DFT results

At the r2SCAN level, the 151Eu Mössbauer spectrum of Ca3EuZr4O12 in Pm shows a δ(Eu) relative to EuF3 of -11.1 mm/s, a Mössbauer quadrupole coupling of europium of -12.81 mm/s, a V_zz at the Eu nucleus of -10.2 ×10²¹ V/m² and a Eu-site field-gradient asymmetry parameter of 0.08.